SrNb2F11 (Ibam) | r²SCAN | plasma frequency: 0.39 eV | rms Fermi velocity: 1.19 ×10⁵ m/s | resistivity times mean free path: 402 ×10⁻¹⁶ Ω m² | lowest plasma frequency: 0.07 eV | highest plasma frequency: 0.59 eV | resistivity times mean free path along best axis: 181 ×10⁻¹⁶ Ω m²